DFT results

crystal  symmetry  system  theory  remark  result
Ca2Pt4GaAl3  P-4m2, tetragonal  -  r2SCAN meta-GGA  -  unscreened Drude plasma energy 4.69 eV; smallest principal Drude plasma energy ħω_p 3.54 eV; lowest plasmon frequency 11.44 eV; plasmonic figure of merit −ε′/ε″ at 633 nm 0.98; absorptance averaged over the solar spectrum in the opaque limit 30 %; T_vis of a 10 nm film 35 %
Ag8In7TcTe8Se8  C2, monoclinic  -  r2SCAN+rVV10  -  bulk modulus K 49 GPa
IrV3O9  C2/c  Co on Ir's site, in the growth that favours it most  r2SCAN with HSE06 band edges  -  formation energy with the Fermi level at midgap 0.20 eV
TiPtCu4  F-43m, cubic  shear strain of +1.5% between the [110] and [001] directions  EAM (force field)  without LO-TO splitting  maximum zone-center phonon frequency (no LO-TO splitting) 409 cm⁻¹